Computed values

Task: estimate the r²SCAN result for tetragonal MgCd₂F₆ [P4₂/mnm].
Answer: electron density of states mass 0.51 m_e, effective density of conduction states at 300 K 9.1e+18 per cm³, distance to the next conduction band 1.66 eV, hole mass 3.2 m_e, hole density of states mass 12 m_e and effective density of valence states at 300 K 1.1e+21 per cm³

Q: What does r²SCAN+U give for CaLaMnNbO6 [Pc]?
A: The electron density of states mass is 22 m_e, the effective density of conduction states at 300 K is 2.6e+21 per cm³, the distance to the next conduction band of its spin is 0.00 eV, the hole mass is 14 m_e, the hole density of states mass is 14 m_e and the effective density of valence states at 300 K is 1.4e+21 per cm³.

Q: What does r²SCAN give for RbKIrF6 [P312]?
A: The electron density of states mass is 27 m_e, the effective density of conduction states at 300 K is 3.4e+21 per cm³, the distance to the next conduction band of its spin is 2.67 eV, the hole density of states mass is 38 m_e, the effective density of valence states at 300 K is 5.9e+21 per cm³ and the distance to the next valence band of its spin is 0.00 eV.

Q: What does r²SCAN+rVV10 give for Tl2GeS3 [P-1]?
A: The electron density of states mass is 0.86 m_e, the effective density of conduction states at 300 K is 2e+19 per cm³, the distance to the next conduction band is 0.86 eV, the hole mass is 0.84 m_e, the hole density of states mass is 1.6 m_e and the effective density of valence states at 300 K is 5e+19 per cm³.

Task: estimate the r²SCAN+rVV10 result for monoclinic C₁₄H₁₅BrO [P2₁].
Answer: electron density of states mass 8.7 m_e, effective density of conduction states at 300 K 6.4e+20 per cm³, distance to the next conduction band 0.00 eV, hole mass 12 m_e, hole density of states mass 8.7 m_e and effective density of valence states at 300 K 6.4e+20 per cm³

Q: What does r²SCAN+rVV10 give for triclinic C₄₀H₂₈N₂NiO₆ [P1̄]?
A: The electron density of states mass is 2.6 m_e, the effective density of conduction states at 300 K is 1.1e+20 per cm³, the distance to the next conduction band of its spin is 0.26 eV, the distance to the conduction bottom of the other spin is 0.00 eV, the hole mass is 3.2 m_e and the hole density of states mass is 2.8 m_e.

Task: estimate the r²SCAN+U result for rhombohedral CoO₂H [R3̄m].
Answer: electron density of states mass 4.5 m_e, effective density of conduction states at 300 K 2.4e+20 per cm³, distance to the next conduction band 0.88 eV, hole mass 2.9 m_e, hole density of states mass 9.7 m_e and effective density of valence states at 300 K 7.6e+20 per cm³

Task: estimate the r²SCAN+rVV10 result for C13H14ClN5 [P-1].
Answer: electron density of states mass 7.7 m_e, effective density of conduction states at 300 K 5.3e+20 per cm³, distance to the next conduction band 0.03 eV, hole mass 6.3 m_e, hole density of states mass 6.0 m_e and effective density of valence states at 300 K 3.7e+20 per cm³